Computed values

Ir₂Ti (space group Cmmm) by r2SCAN+D3(BJ)-ATM -> energy of formation -0.86 eV per atom
Mn₂Ba₂As₂O (space group C2/m) by r²SCAN -> electron density of states mass 0.80 m_e, effective density of conduction states at 300 K 1.8e+19 per cm³, distance to the next conduction band of its spin 0.60 eV, hole mass 0.69 m_e, hole density of states mass 1.7 m_e, effective density of valence states at 300 K 5.4e+19 per cm³
PdLaCa₂ (space group Pnma) by r²SCAN -> magnon bandwidth 72 meV, exchange stiffness 0.44 pJ/m
La₂MgO₄ (space group Imma) by HSE -> lowest optical phonon at the zone centre (negative if imaginary) -153.8 cm⁻¹
CdGeTeO₆ (space group P3̄1m) by rev-vdW-DF2 -> density of states within about 0.4 eV of the Fermi level 0.573 states/eV per atom
Rb₂CmNb₂O₇ (space group Cmcm) by r²SCAN -> electrons per atom (filled shells, Rb 4p) 5.9, band centre from the Fermi level (filled shells, Rb 4p) -13.13 eV, electrons per atom (filled shells, Cm 6d) 1.1, band centre from the Fermi level (filled shells, Cm 6d) -6.46 eV, electrons per atom (filled shells, Cm 5f) 7.1, band centre from the Fermi level (filled shells, Cm 5f) -4.44 eV
Ta₃CSb (space group Cmcm) by r²SCAN -> colour CIELAB (L*) 76, colour CIELAB (a*) 1, colour CIELAB (b*) 1, colour CIELAB (C*) 2
Mn2CoGe (space group P4/mmm) by r2SCAN+SOC -> orbital moments (spins along c, Co) 0.061 μB, orbital moments (spins along a, Co) 0.055 μB
In₁₄AgMg (space group P4/mmm) by r²SCAN -> mean Bader basin volume (Mg) 8.6 Å³, mean Bader basin volume (Ag) 22.6 Å³, mean Bader basin volume (In) 26.4 Å³
CdTe, diffusion of interstitial argon, charge state 0 by r²SCAN (remark: this method missed its lab check) -> migration barrier (in all three dimensions) 0.92 eV
YbTlCs₂F₆ (space group Fm3̄m) by r²SCAN -> energy above hull 9 meV/atom, cohesive energy 4.30 eV/atom, density 5.72 g/cm³, formation energy with spin-orbit coupling -3.219 eV/atom
Tl4RaSe7 (space group Pmn21) by r²SCAN -> energy of formation -0.60 eV per atom
AuPtNb₂ (space group Cmmm) by GGA-PBEsol -> calculated band gap 0.00 eV
C₆H₄CuN₄O₂ (space group P2₁/c) by r2SCAN+rVV10 -> field gradient Vzz (Cu) -12.2 ×10²¹ V/m², field gradient's asymmetry (Cu) 0.52, quadrupole coupling size (Cu) 65.1 MHz, highest NQR line (Cu) 34.0 MHz
Ta2Mn3Co (space group R-3m) by r²SCAN -> field gradient Vzz (Ta) -4.01 ×10²¹ V/m², field gradient's asymmetry (Ta) 0.00, quadrupole coupling size (Ta) 307 MHz, highest NQR line (Ta) 65.9 MHz, field gradient Vzz (Mn) -3.15 ×10²¹ V/m², field gradient's asymmetry (Mn) 0.12
Nb₃Ta₄Hf (space group P4/mmm) by r²SCAN -> mean Bader charge (Hf) 0.85 e, mean Bader charge (Ta) -0.26 e, mean Bader charge (Nb) 0.06 e
ordered Mg₁.₅Zn₀.₅Pd (space group P4/mmm) by r²SCAN -> interband ε2 (3 eV) 5.2, interband ε2 (5 eV) 3.4
Cu6AuSi2 (space group C2/m) by r²SCAN -> elastic constant (C11) 239 GPa, elastic constant (C12) 101 GPa, elastic constant (C13) 115 GPa, elastic constant (C22) 238 GPa, elastic constant (C23) 129 GPa, elastic constant (C33) 144 GPa
Sr2Ag2NiO2Se2 (space group I4/mmm) by r2SCAN shifted to the HSE06 gap -> calculated onset above band gap 0.10 eV, onset of direct absorption at 10 per μm 2.52 eV, direct absorption at 589 nm 3.1 per μm, efficiency of an ideal solar cell 0.5 μm thick by direct absorption 24.7 %
Al₂Ba₂O₅ (space group Imma), titanium substitutional on aluminum, site 4a: 0 0 0 by r2SCAN with HSE06 band edges (remark: The perfect crystal gains by a distortion that a defect or a carrier set off in another calculation, so it is probably unstable at 0 K, and these numbers are for the undistorted form; Its formation energy is below zero at every Fermi level, so either the crystal takes up this defect in bulk, or a competing phase that would limit it isn't listed) -> transition level above valence band (+1/0) 3.30 eV, transition level below conduction band (+1/0) 0.86 eV, transition level above valence band (0/-1) 4.07 eV
InCu₂Y₂ (space group Cmmm) by r²SCAN -> volume 21.4 Å³ per atom
AgPt₃P (space group C2/m) by r²SCAN -> elastic constant (C44) 19.5 GPa, elastic constant (C55) 44.1 GPa, elastic constant (C66) 2.9 GPa, elastic constant (C15) -4.1 GPa, elastic constant (C25) 26.6 GPa, elastic constant (C35) 4.8 GPa
Pd₅Ti₃ (space group P4/mmm) by r²SCAN -> energy of formation -0.63 eV per atom
Immm RbO(011) covered by Pnma lanthanum yttrium oxide (110), lattice match 3 by r2SCAN+rVV10 with HSE06 band edges -> valence offset (film less substrate) -1.39 eV, conduction offset (film less substrate) 1.46 eV